Simulation summary

Formula  Symmetry  Theory  Result
Y<sub>2</sub>Pd<sub>4</sub>P<sub>3</sub>  I-4m2  r²SCAN  resistivity–mean free path product along the worst axis 266 ×10⁻¹⁶ Ω m²
Ni4Pt5Zn  P4/mmm  r²SCAN  resistivity–mean free path product along the worst axis 14.4 ×10⁻¹⁶ Ω m²; spin polarization P of the electric current 44 %
Au2CuAl  P4/mmm  r²SCAN  resistivity–mean free path product along the worst axis 10.5 ×10⁻¹⁶ Ω m²
Pd<sub>5</sub>Si  C2/m  r²SCAN  resistivity–mean free path product along the worst axis 12.8 ×10⁻¹⁶ Ω m²
MgSnN  C2/m  r²SCAN+rVV10  resistivity–mean free path product along the worst axis 146 ×10⁻¹⁶ Ω m²
Ca2Pt4AgGe3  P-4m2  r²SCAN  resistivity–mean free path product along the worst axis 27.7 ×10⁻¹⁶ Ω m²
USbS  P4/nmm  r²SCAN  resistivity–mean free path product along the worst axis 235 ×10⁻¹⁶ Ω m²; spin polarization P of the electric current -64 %
HfNi<sub>3</sub>  P6<sub>3</sub>/mmc  r²SCAN  resistivity–mean free path product along the worst axis 52.8 ×10⁻¹⁶ Ω m²
LaCu<sub>10</sub>In  Pmmm  r²SCAN  resistivity–mean free path product along the worst axis 15.9 ×10⁻¹⁶ Ω m²
Ba3SrZn2  P4mm  r²SCAN+rVV10  resistivity–mean free path product along the worst axis 46.3 ×10⁻¹⁶ Ω m²
CoZn2Ga  Pmmn  r²SCAN  resistivity–mean free path product along the worst axis 20.7 ×10⁻¹⁶ Ω m²
Ti<sub>3</sub>NiO  Cmcm  r²SCAN  resistivity–mean free path product along the worst axis 16.9 ×10⁻¹⁶ Ω m²